DFT results

| formula | symmetry | case | theory | remark | result | expt. |
|---|---|---|---|---|---|---|
| AuRhTi6 | Pm-3 | - | r2SCAN meta-GGA | - | computed band-gap energy (incl. SOC) 0.00 eV | - |
| CuMnSnTe3 | P21/m | - | r2SCAN+rVV10 | - | computed band-gap energy (incl. SOC) 0.00 eV | - |
| G-phase Al16Co7Hf6 | - | - | r2SCAN meta-GGA | - | computed band-gap energy (incl. SOC) 0.00 eV | - |
| 1T-platinum diselenide | - | - | HSE06 hybrid DFT | - | computed band-gap energy (incl. SOC) 0.00 eV | PtSe2 (1T, P-3m1): band gap = 0.62 eV (film, bilayer, scanning tunneling spectroscopy) |
| Y5Cu2Sn | I4/mcm | - | r2SCAN meta-GGA | - | computed band-gap energy (incl. SOC) 0.00 eV | - |
| CaLa3Sn12 | P4/mmm | - | r2SCAN meta-GGA | - | computed band-gap energy (incl. SOC) 0.00 eV | - |
| Au5SiSn | P4/mmm | - | r2SCAN meta-GGA | - | computed band-gap energy (incl. SOC) 0.00 eV | - |
| IrLa8Rh3 | Cm | - | r2SCAN meta-GGA | - | computed band-gap energy (incl. SOC) 0.00 eV | - |
| SrHfxSn1−xO3 (x = 0.25) | I4/mcm | chemically disordered alloy | HSE06 hybrid DFT | The cell didn't keep the structure that is given, since the atoms of one kind of site moved 0.32 Å together, so its values are those of a distorted form | computed band-gap energy (incl. SOC) 4.27 eV; computed smallest direct band-gap energy Eg,dir 4.44 eV | - |
| Ba2IrOs3O12 | C2 | - | r2SCAN meta-GGA | - | computed band-gap energy (incl. SOC) 0.00 eV | - |
| Ca2Ir4Ga3Ge | P-4m2 | - | r2SCAN meta-GGA | - | computed band-gap energy (incl. SOC) 0.00 eV | - |
| AlGe4La2Pt3 | P-4m2 | - | r2SCAN meta-GGA | - | computed band-gap energy (incl. SOC) 0.00 eV | - |
| HoPm3S8Tl4 | R-3m | - | HSE06 hybrid DFT | 4f levels left out | computed band-gap energy (incl. SOC) 2.08 eV | - |
| IrPd2Sc4Zn | R-3m | - | r2SCAN meta-GGA | - | computed band-gap energy (incl. SOC) 0.00 eV | - |
| AgIn6Li2Se12Tl3 | I-4 | - | HSE06 hybrid DFT | - | computed band-gap energy (incl. SOC) 0.99 eV | - |
| CoPdPt14 | Amm2 | - | r2SCAN meta-GGA | - | computed band-gap energy (incl. SOC) 0.00 eV | - |
| In0.489Ga0.511As | F-43m | random alloy | HSE06 hybrid DFT | - | computed band-gap energy (incl. SOC) 0.71 eV; computed band-gap bowing 0.54 eV | - |
| Ca2IrZn3 | R-3m | - | r2SCAN meta-GGA | - | computed band-gap energy (incl. SOC) 0.00 eV | - |
| F6Fr3Zn | Fm-3m | - | r2SCAN meta-GGA | - | computed band-gap energy (incl. SOC) 0.00 eV | - |
| FePt4Ag | P4/mmm | - | r2SCAN meta-GGA | - | computed band-gap energy (incl. SOC) 0.00 eV | - |
| S2Se4Ta2V | R3m | - | r2SCAN+rVV10 | - | computed band-gap energy (incl. SOC) 0.00 eV | - |
| CTe8S7O32 | P1 | - | HSE06 hybrid DFT | - | computed band-gap energy (incl. SOC) 4.22 eV; theoretical density 3.97 g/cm3; signed distance to the hull of all other phases (positive above) 107 meV atom⁻¹ | - |
| InLa2Sn | Imma | - | r2SCAN meta-GGA | - | computed band-gap energy (incl. SOC) 0.00 eV | - |
| V2Rh3Ir3 | Pmmm | - | r2SCAN meta-GGA | - | computed band-gap energy (incl. SOC) 0.00 eV | - |
| AsAu2Sb | R-3m | - | HSE06 hybrid DFT | - | computed band-gap energy (incl. SOC) 0.00 eV | - |
| HfSnZn2 | P4/mmm | - | r2SCAN meta-GGA | - | computed band-gap energy (incl. SOC) 0.00 eV | - |
| MgTaRh2 | Fm-3m | - | r2SCAN meta-GGA | - | computed band-gap energy (incl. SOC) 0.00 eV | - |
| Ti4NiAu | P4/mmm | - | r2SCAN meta-GGA | - | computed band-gap energy (incl. SOC) 0.00 eV | - |
| GeHgTe | P3m1 | - | r2SCAN+rVV10 | - | computed band-gap energy (incl. SOC) 0.00 eV | - |
| InIr4Sb3Sr2 | P-4m2 | - | r2SCAN meta-GGA | - | computed band-gap energy (incl. SOC) 0.00 eV | - |
| Co3IrTi4 | R-3m | - | r2SCAN meta-GGA | - | computed band-gap energy (incl. SOC) 0.00 eV | - |
| Ba2Ga2Sn2Sr | Immm | - | r2SCAN meta-GGA | - | computed band-gap energy (incl. SOC) 0.00 eV | - |